{"formula": "amorphous Zn61In33W6 oxide", "xc": "r2SCAN+rVV10", "remark": "a learned potential made the glass", "density (d) [g/cm³]": 6.244, "tensile modulus [GPa]": 95.079, "average coordination number of the cations": 4.727, "mean bond distance [Å]": 2.044, "ΔE_f [eV atom⁻¹]": -1.700}
{"formula": "pyrochlore Lu₂O₇V₂", "case": "9 GPa", "xc": "r²SCAN", "lowest zone-center optical phonon frequency (negative if imaginary) [cm⁻¹]": 31.65}